Calculated properties

compound	symmetry	case	method	result	experiment
HfGeTe4	Pmn21	-	r²SCAN+rVV10	calculated density 6.71 g cm⁻³; energy relative to the most stable decomposition products 21 meV per atom; atomization energy per atom 3.97 eV atom⁻¹	HfGeTe4 (orthorhombic, Cmc21): density 7.35 g/cm³ (113 K, X-ray density)
CuTiF7	Imma	-	r2SCAN	calculated density 3.34 g cm⁻³; atomization energy per atom 4.34 eV atom⁻¹	-
Na2MgTl6	P63/mcm	-	r2SCAN	calculated density 8.50 g cm⁻³; energy relative to the most stable decomposition products 39 meV per atom; atomization energy per atom 1.87 eV atom⁻¹; density of states at the Fermi level 0.36 per eV per atom	-
Ti2Mo	I4/mmm	-	r2SCAN	calculated density 6.42 g cm⁻³; atomization energy per atom 5.04 eV atom⁻¹; density of states at the Fermi level 1.22 per eV per atom	-
Ta4ReNi4Os	P4/mmm	-	PBE	calculated density 15.33 g cm⁻³; energy relative to the most stable decomposition products 18 meV per atom; atomization energy per atom 7.13 eV atom⁻¹; density of states at the Fermi level 0.56 per eV per atom	-
Y2CoPa4O14	C2/m	-	r²SCAN+U	calculated density 8.67 g cm⁻³	-
RaAcPt2	Pmn21	-	r2SCAN	calculated density 11.76 g cm⁻³; energy relative to the most stable decomposition products 33 meV per atom; atomization energy per atom 5.07 eV atom⁻¹; density of states at the Fermi level 0.53 per eV per atom	-
SrSc2ThO6	P4/mmm	-	r2SCAN	calculated density 6.37 g cm⁻³; atomization energy per atom 6.90 eV atom⁻¹	-
LiMn2SnN	P4/mmm	-	PBE	calculated density 6.57 g cm⁻³; energy relative to the most stable decomposition products -2 meV per atom; atomization energy per atom 3.87 eV atom⁻¹; density of states at the Fermi level 0.39 per eV per atom	-
NaRhGeO4	Pmc21	-	r2SCAN	calculated density 6.18 g cm⁻³; energy relative to the most stable decomposition products 13 meV per atom; atomization energy per atom 4.67 eV atom⁻¹	-
rock-salt NbC	Fm-3m	-	r²SCAN+rVV10	calculated density 7.78 g cm⁻³; energy relative to the most stable decomposition products -5 meV per atom; atomization energy per atom 7.91 eV atom⁻¹; density of states at the Fermi level 0.35 per eV per atom	density 7.82 g/cm³ (face-centred cubic), cohesive energy 8.25 eV per atom (NaCl type)
Li5Cd2	R-3m	-	PBEsol	calculated density 3.480 g cm⁻³; average nearest-neighbour interatomic distance 2.810 Å; unit-cell edge length a 4.629 Å; c 20.02 Å; ⟨d⟩ from the Cd site to its 14 NNs 3.030 Å	-
LiBaF3	Pm-3m	-	r2SCAN	calculated density 5.29 g cm⁻³; energy relative to the most stable decomposition products -18 meV per atom; atomization energy per atom 5.05 eV atom⁻¹	density 5.2 g/cm³
NiCoSiO4	Imma	-	r²SCAN+U	calculated density 5.23 g cm⁻³; energy relative to the most stable decomposition products 15 meV per atom	-
CaYTi2O6	P21	-	r²SCAN+U	calculated density 4.67 g cm⁻³; energy relative to the most stable decomposition products -4 meV per atom	-
TlCdF3	Pm-3m	-	PBE	calculated density 6.86 g cm⁻³; energy relative to the most stable decomposition products 8 meV per atom; atomization energy per atom 3.26 eV atom⁻¹	density 7.309 g/cm³ (perovskite (cubic), 298 K, X-ray)
ScMgCuP2	P3m1	-	r2SCAN	calculated density 3.68 g cm⁻³; energy relative to the most stable decomposition products 24 meV per atom; atomization energy per atom 4.24 eV atom⁻¹	-
Na2LiLuBi2	P-4m2	-	r²SCAN+rVV10	calculated density 5.84 g cm⁻³; energy relative to the most stable decomposition products 54 meV per atom; atomization energy per atom 2.88 eV atom⁻¹	-
NiTi3S6	R-3	-	PBE	calculated density 3.86 g cm⁻³; energy relative to the most stable decomposition products 2 meV per atom; atomization energy per atom 5.11 eV atom⁻¹; density of states at the Fermi level 0.35 per eV per atom	-
CI4	I-42m	-	r²SCAN+rVV10	calculated density 4.72 g cm⁻³; energy relative to the most stable decomposition products 548 meV per atom; atomization energy per atom 2.16 eV atom⁻¹	CI4 (cubic, P-43m): density 4.32 g/cm³
Li2SiS3	Imm2	-	r2SCAN	calculated density 1.99 g cm⁻³; energy relative to the most stable decomposition products 29 meV per atom; atomization energy per atom 3.96 eV atom⁻¹	Li2SiS3 (equilibrium orthorhombic, Cmc21): density 1.97 g/cm³ (calculated from lattice parameters)
ZnTe	F-43m	-2.4% biaxial strain in the (001) plane	PBEsol	calculated density 5.871 g cm⁻³; average nearest-neighbour interatomic distance 2.609 Å; minimum distance from Te to its nearest neighbors 2.609 Å; longest Te–neighbour distance in the first coordination sphere 2.609 Å; perpendicular strain ε⊥ along the (001) normal 2.760 %	unstrained ZnTe (F-43m): density 5.51 g/cm³ (300 K)
Ti2Pd3Pt3	P63/mmc	-	PBEsol	calculated density 14.19 g cm⁻³; density of states at the Fermi level 0.18 per eV per atom	-
CeCoSi3	I4mm	-	r2SCAN	calculated density 5.87 g cm⁻³; energy relative to the most stable decomposition products -29 meV per atom; atomization energy per atom 5.19 eV atom⁻¹; density of states at the Fermi level 0.58 per eV per atom	-
CdMnWI7	C2/m	-	r²SCAN+U+rVV10	calculated density 5.62 g cm⁻³; energy relative to the most stable decomposition products 49 meV per atom	-
BaTiSe3	C2221	-	r2SCAN	calculated density 5.31 g cm⁻³; energy relative to the most stable decomposition products 12 meV per atom; atomization energy per atom 4.62 eV atom⁻¹; density of states at the Fermi level 0.05 per eV per atom	-
PdPt2I6	Pnnm	-	r²SCAN+rVV10	calculated density 6.79 g cm⁻³; atomization energy per atom 2.98 eV atom⁻¹	-
Bi5Al3Br12	R32	-	r²SCAN+D4	calculated density 4.63 g cm⁻³	-
SiO2	I4/m	-	r²SCAN+rVV10	calculated density 2.27 g cm⁻³; energy relative to the most stable decomposition products 30 meV per atom; atomization energy per atom 6.53 eV atom⁻¹	SiO2 (amorphous, fused quartz glass): density 2.2 g/cm³ (293 K); SiO2 (phase not stated): cohesive energy 6.43 eV per atom (heats of formation)
Sc2O3	Immm	-	PBE	calculated density 3.59 g cm⁻³; atomization energy per atom 7.00 eV atom⁻¹	Sc2O3 (Ia-3): cohesive energy 7.07 eV per atom (heats of formation); Sc2O3 (cubic, Ia-3): density 3860 kg/m³
Ba8CuS	P-3m1	-	r2SCAN	calculated density 3.66 g cm⁻³; atomization energy per atom 2.77 eV atom⁻¹; density of states at the Fermi level 0.96 per eV per atom	-
K5UP4	Cmc21	-	PBE	calculated density 2.36 g cm⁻³; energy relative to the most stable decomposition products 220 meV per atom; atomization energy per atom 2.72 eV atom⁻¹; density of states at the Fermi level 0.55 per eV per atom	-